Simulation summary

Q: What does r2SCAN + SOC give for lutetium molybdate [P-42<sub>1</sub>m]?
A: The VB spin splitting is 17 meV and the spin-orbit-induced spin splitting in the conduction band is 0.00 meV.

Q: What does r2SCAN give for the V-Cr-Rh compound VCrRh [P4/nmm]?
A: The average Bader volume per V atom is 10.1 Å3, the average Bader volume per Cr atom is 12.9 Å3 and the average Bader volume per Rh atom is 17.0 Å3.